rhombohedral CsCdP<sub>3</sub>O<sub>6</sub> in R3, rhombohedral | LDA | electron effective mass: 0.88 electron masses
Mg2(SeO3)F2 in Pnma, O vacancy, site 4c at 0.16 0.25 0.1, in the growth that favours it most | r2SCAN with HSE06 band edges (remark: further charges may be stable) | formation energy with Fermi level in mid gap: 2.17 eV
Sn2WMoSe8 in P3m1, +6.75% shear strain between [0001] and [1-100] | BEEF-vdW | density of states within about 0.4 eV of the Fermi level: 0.275 states/eV per atom
V<sub>1.333</sub>Nb<sub>3.667</sub>Se<sub>4</sub> in I4/m, tetragonal, configurationally random alloy | r2SCAN | volume: 18.7 Å³ per atom
rhombohedral BiZn<sub>2</sub>SbO<sub>6</sub> in R3, rhombohedral | r2SCAN with spin–orbit coupling | valence spin splitting: 0.00 meV | valence spin splitting coefficient α: 0.10 eV Å | conduction spin splitting: 8 meV | conduction spin splitting coefficient α: 0.27 eV Å
Sc6Ru5Ag in Immm | WC | density of states within about 0.4 eV of the Fermi level: 0.644 states/eV per atom
Sb8Se9 in R-3m | r2SCAN+rVV10 | permittivity at 633 nm (ε1): 22 | permittivity at 633 nm (ε2): 31
orthorhombic BaLu<sub>2</sub>O<sub>4</sub> in Pnma, orthorhombic, Ba-site La (La<sub>Ba</sub>) | r2SCAN with HSE06 band edges (remark: further charges may be stable) | unpaired electrons (charge +1): 0.00 | unpaired electrons (charge 0): 1
monoclinic Tl<sub>8</sub>I<sub>4</sub>Br<sub>3</sub>F in C2/m, monoclinic | r2SCAN+rVV10 | calculated band gap with spin-orbit coupling: 1.56 eV
triclinic AlTi<sub>2</sub>VO<sub>6</sub> in P1, triclinic | r2SCAN+U | nearest neighbours (Al–O): 1.88 Å | nearest neighbours (Ti–O): 1.94 Å | nearest neighbours (V–O): 2.07 Å
Na2ThBr6 in P-31m | BEEF-vdW | lowest optical phonon at the zone centre (negative if imaginary): 50.63 cm⁻¹
cubic Ni<sub>2</sub>B in Fm-3m, cubic | r2SCAN | elastic constant (C11): 520 GPa | elastic constant (C12): 113 GPa | elastic constant (C44): 40.5 GPa
amorphous Ge25Ga19Se46Te10 | r2SCAN+rVV10 (remark: a learned potential made the glass) | density: 4.871 g/cm³ | Young's modulus: 30.845 GPa | mean coordination: 3.073 | mean bond length: 2.523 Å | formation energy: -0.310 eV/atom
Ca2Ti3O8 in C2/m | HSE06 | calculated least direct gap: 4.63 eV
orthorhombic MgMnSn<sub>4</sub> in Fmmm, orthorhombic, neutral interstitial Mn (Mn<sub>i</sub>), 24-atom cell | PBEsol | density of states within about 0.4 eV of the Fermi level: 0.531 states/eV per atom | spin polarisation near the Fermi level: 2.07 % | net spin moment of the cell: 2.171 μB | largest spin moment on one atom: 2.523 μB
SrNb<sub>2</sub>O<sub>6</sub>(010) (P2<sub>1</sub>/c) covered by Pt(110) (Fm-3m), coincidence cell 2 | r2SCAN+rVV10 with HSE06 band edges (remark: this method failed a lab check: a barrier's change between two metals on one substrate) | electron barrier: 1.31 eV | hole barrier: 3.20 eV
monoclinic Na<sub>3</sub>Co(CO<sub>3</sub>)(PO<sub>4</sub>) in P2<sub>1</sub>, monoclinic | r2SCAN+U | vibrational free energy (50 K): 84 meV/atom | vibrational free energy (100 K): 82 meV/atom | vibrational free energy (200 K): 72 meV/atom | vibrational free energy (298 K): 55 meV/atom | vibrational free energy (600 K): -30 meV/atom | vibrational free energy (1000 K): -195 meV/atom
InGaZnO4 in P2/m, Al on Zn's site next to a vacancy of In, an ordered alloy | PBE0 (remark: Al_Zn–v_In can rearrange into a lower defect) | transition level above valence band (-1/-2): 1.65 eV
triclinic Mn<sub>2</sub>V<sub>3</sub>Sb(PO<sub>4</sub>)<sub>6</sub> in P1, triclinic | r2SCAN+U | magnetisation: 0.052 T
Sr<sub>3</sub>V<sub>2</sub>O<sub>8</sub>(01-12) (R-3m)/CdF<sub>2</sub>(110) (Fm-3m) stack | r2SCAN+rVV10 with HSE06 band edges | valence offset (film less substrate): 1.68 eV | conduction offset (film less substrate): 1.69 eV
rhombohedral Mg<sub>2</sub>GaSbO<sub>6</sub> in R3, rhombohedral | r2SCAN | elastic constant (C11): 330 GPa | elastic constant (C12): 129 GPa | elastic constant (C13): 107 GPa | elastic constant (C33): 312 GPa | elastic constant (C44): 91.6 GPa | elastic constant (C14): 14.2 GPa
TlHgCl3 in Pnma | r2SCAN+rVV10 | elastic constant (C44): 11.3 GPa | elastic constant (C55): 9.6 GPa | elastic constant (C66): 16.6 GPa
m-HfO<sub>2</sub>, Hf-site W next to Hf-site Ba (W<sub>Hf</sub>–Ba<sub>Hf</sub>) | PBE0 (remark: the host may rearrange around Ba_Hf–W_Hf(+2); the host may rearrange around Ba_Hf(0)) | binding energy (positive if they attract) (Ba_Hf(0) + W_Hf(+2) → Ba_Hf–W_Hf(+2)): -0.16 eV
rhombohedral BaCa<sub>2</sub>Al<sub>9</sub> in R-3m, rhombohedral | r2SCAN | states at the Fermi level: 0.46 per eV per atom
trigonal RbNaNpF<sub>6</sub> in P-31c, trigonal | r2SCAN+U | magnetic moment: 0.33 μB per atom
triclinic RhGe<sub>13</sub>Si<sub>17</sub>P in P1, triclinic | r2SCAN | states at the Fermi level per eV per atom of its element (Rh 4d): 0.13 | states at the Fermi level per eV per atom of its element (Ge 4s): 0.005 | states at the Fermi level per eV per atom of its element (Ge 4p): 0.013 | states at the Fermi level per eV per atom of its element (Si 3p): 0.013 | states at the Fermi level per eV per atom of its element (P 3p): 0.029
hexagonal LaPtGa in P6<sub>3</sub>/mmc, hexagonal | PBEsol | bulk modulus: 89 GPa
monoclinic Hg<sub>2</sub>SnS in P2<sub>1</sub>/m, monoclinic | r2SCAN+rVV10 | formation energy: -0.21 eV per atom
TaPdB in Cmcm | r2SCAN | mean interband ε2 from 800 to 2500 nm: 26
tetragonal LaTi<sub>2</sub>PdIr in I4mm, tetragonal | MACE-MPA-0 (machine-learned potential) | formation energy: -0.63 eV per atom
Rh(100) (Fm-3m)/TiCoSb(100) (F-43m) interface | r2SCAN+rVV10 | shortest distance across: 2.42 Å | interface dipole: 1.25 eV
orthorhombic Cd<sub>2</sub>BeO<sub>3</sub> in Pca2<sub>1</sub>, orthorhombic | r2SCAN | volume: 11.1 Å³ per atom